Calculated properties

r²SCAN gives CoV3S8 (P63mc) an E_hull of 93 meV atom⁻¹, an atomization energy per atom of 4.34 eV per atom, a density of states at the Fermi energy of 0.42 per eV per atom, an unenhanced Sommerfeld coefficient γ of 11.8 mJ/(mol K²) and a density of 3.74 g/cm3.

PBEsol+DMFT predicts that HfMoSe2Te2 (P3m1) (remark: doubtful: differences from other cells or methods may come from unequal k-meshes, smearings or other settings) has a linear specific heat coefficient γ of 4.866 mJ/(mol K²).

r²SCAN predicts that delafossite EuCuO2 has an E_hull of 0.0 meV atom⁻¹, an atomization energy per atom of 5.11 eV per atom, a density of states at the Fermi energy of 0.29 per eV per atom, an unenhanced Sommerfeld coefficient γ of 2.76 mJ/(mol K²) and a density of 6.28 g/cm3.

r2SCAN+rVV10 gives a-(SiO2)0.63(GeO2)0.25(ZrO2)0.12 (remark: a learned potential made the glass; the cells have voids) a vibrational entropy at 300 K of 1.94 k_B per atom and a ZPE of 94.0 meV atom⁻¹.

r²SCAN predicts that Hf6FeAs2 (P-62m) has an E_hull of 38 meV atom⁻¹, an atomization energy per atom of 6.03 eV per atom, a density of states at the Fermi energy of 0.57 per eV per atom, an unenhanced Sommerfeld coefficient γ of 12.15 mJ/(mol K²), a density of 12.57 g/cm3 and a DFT+SOC formation energy of -0.639 eV per atom.

r2SCAN+rVV10 predicts that CrW3S8 (P-6m2) has a vibrational entropy at 50 K of 18 J/(mol K), a vibrational entropy at 100 K of 64 J/(mol K), a vibrational entropy at 200 K of 174 J/(mol K), a vibrational entropy at 298 K of 268 J/(mol K), a vibrational entropy at 600 K of 458 J/(mol K) and a vibrational entropy at 1000 K of 607 J/(mol K).

r2SCAN+rVV10 gives K2CaMgSb2 (P-4m2) a vibrational entropy at 50 K of 38.4 J/(mol K), a vibrational entropy at 100 K of 101.4 J/(mol K), a vibrational entropy at 200 K of 189.6 J/(mol K), a vibrational entropy at 298 K of 246.0 J/(mol K), a vibrational entropy at 600 K of 348.6 J/(mol K) and a vibrational entropy at 1000 K of 424.8 J/(mol K).

r²SCAN predicts that MgMnAs (P4/nmm) has an E_hull of 72 meV atom⁻¹, an atomization energy per atom of 3.09 eV per atom, a density of states at the Fermi energy of 0.44 per eV per atom, an unenhanced Sommerfeld coefficient γ of 3.12 mJ/(mol K²) and a density of 4.93 g/cm3.

r²SCAN gives Zr4In (Imma) an E_hull of 112 meV atom⁻¹, an atomization energy per atom of 5.16 eV per atom, a density of states at the Fermi energy of 1.19 per eV per atom, an unenhanced Sommerfeld coefficient γ of 14.05 mJ/(mol K²) and a density of 7.09 g/cm3.

r²SCAN gives HfCr5P3 (P21/m) an E_hull of 20 meV atom⁻¹, an atomization energy per atom of 4.34 eV per atom, a density of states at the Fermi energy of 0.60 per eV per atom, an unenhanced Sommerfeld coefficient γ of 12.69 mJ/(mol K²), a density of 7.37 g/cm3 and a DFT+SOC formation energy of -0.569 eV per atom.

r2SCAN+rVV10 predicts that a-(In2O3)0.351(SiO2)0.378(WO3)0.27 (remark: a learned potential made the glass) has a vibrational entropy at 300 K of 2.42 k_B per atom and a ZPE of 76.8 meV atom⁻¹.

r2SCAN+rVV10, quasi-harmonic to first order, at constant pressure, with the electrons' part, if any predicts that ScInTe3 (R3m) has a r2SCAN isobaric heat capacity at 300 K of 121.5 J/(mol K).

r²SCAN predicts that FeCo3Ni8 (P-31m) has an E_hull of 36 meV atom⁻¹, an atomization energy per atom of 4.69 eV per atom, a density of states at the Fermi energy of 0.85 per eV per atom, an unenhanced Sommerfeld coefficient γ of 24.0 mJ/(mol K²) and a density of 9.12 g/cm3.

PBEsol+DMFT gives Ni5Al2 (R-3m) a linear specific heat coefficient γ of 13.041 mJ/(mol K²).

r²SCAN gives TiV2Mo (P4/mmm) an E_hull of 52 meV atom⁻¹, an atomization energy per atom of 4.94 eV per atom, a density of states at the Fermi energy of 1.08 per eV per atom, an unenhanced Sommerfeld coefficient γ of 10.24 mJ/(mol K²) and a density of 6.84 g/cm3.

r2SCAN+rVV10, harmonic, at constant volume predicts that La3RuAg (Pnma) has a harmonic heat capacity CV at 298 K (r2SCAN) of 123.0 J/(mol K).